Calculated properties

Na4SnGe2S6 (space group C2) / r²SCAN / energy offset between the first and second valence bands: 0.68 eV
Na2Sn(C2O4)2 (space group C2/c) / r²SCAN / energy offset between the first and second valence bands: 0.00 eV
BiSiSe3 (space group R-3) / r2SCAN+rVV10 / energy offset between the first and second valence bands: 1.05 eV
BaSn2O3 (space group C2/c) / r²SCAN / energy offset between the first and second valence bands: 1.14 eV
Pr3Si2O8Cl (space group C2/c) / r²SCAN / energy offset between the first and second valence bands: 0.01 eV
Sr3YIrO6 (space group R-3c) / r²SCAN / energy offset between the first and second valence bands: 0.00 eV
C18H10BF2N3 (space group P-1) / r2SCAN+rVV10 / energy offset between the first and second valence bands: 0.04 eV
NaDyO2 (space group I41/amd) / r²SCAN / energy offset between the first and second valence bands: 0.00 eV
K3BeZr6Cl15 (space group C2/c) / r2SCAN+rVV10 / energy offset between the first and second valence bands: 0.06 eV
Rb2Ni3S4 (space group Fmmm) / r²SCAN / energy offset between the first and second valence bands: 0.13 eV
Rb2KAlF6 (space group Fm-3m) / r²SCAN / energy offset between the first and second valence bands: 0.00 eV
Fr2Sb3 (space group Fmmm) / r2SCAN+rVV10 / energy offset between the first and second valence bands: 0.58 eV